First-principles data

GdNbO4 (space group I41/a) / r2SCAN / electron mass (in the ab plane): 2.6 m_e / electron mass (along c): 31 m_e
triclinic C30H32N2 (space group P-1, triclinic) / r2SCAN+rVV10 / electron mass (at 12° from [1−1−1]): 2.1 m_e / electron mass (at 10° from [1−11]): 6.5 m_e / electron mass (at 14° from a): 16 m_e
Sr3Mn2Cu2As4 (space group P-3m1) / r2SCAN / electron mass (in the ab plane): 0.73 m_e / electron mass (along c): 18 m_e
hexagonal vanadium molybdenum selenide VMoSe4 (space group P-6m2, hexagonal) / r2SCAN+rVV10 / electron mass (in the ab plane): 0.84 m_e
LiUSiO5 (space group C2/c) / r2SCAN+U / electron mass (along c): 1.4 m_e
monoclinic Ba4AsS2Br (space group P2/m, monoclinic) / r2SCAN+rVV10 / electron mass (along b): 0.31 m_e / electron mass (along [101]): 0.33 m_e / electron mass (along [10−1]): 1.3 m_e
trigonal Sb3SeBr7 (space group P3m1, trigonal) / r2SCAN+rVV10 / electron mass (in the ab plane): 0.31 m_e / electron mass (along c): 3.7 m_e
monoclinic strontium tin selenide Sr2SnSe3 (space group C2/c, monoclinic) / r2SCAN+rVV10 / electron mass (along b): 0.087 m_e / electron mass (along c): 1.7 m_e / electron mass (normal to the bc plane): 4.7 m_e
trigonal Pb3Zn3(TeO6)(PO4)2 (space group P321, trigonal) / r2SCAN / electron mass (in the ab plane): 0.52 m_e / electron mass (along c): 0.53 m_e